Simulation summary

## Ti3In, (001) film, about 10 Å thick ({10-10} on the underlying hexagonal axes), with Ga for the outermost In
LDA results
workfunction: 4.1 eV